Computed values

| Crystal | Symmetry | Theory | Remark | Total magnetic moment [μB/formula unit] |
|---|---|---|---|---|
| triclinic CrZr31O15N33 | P1 | r2SCAN | the magnetic order is undecided | 1.00 |
| cubic CoScTe | F-43m | PBE | - | 0.00 |
| double perovskite Ca2MnWO6 | - | r2SCAN+U | - | 0.00 |
| rhombohedral Mn3Fe | R-3m | r2SCAN | - | 0.00 |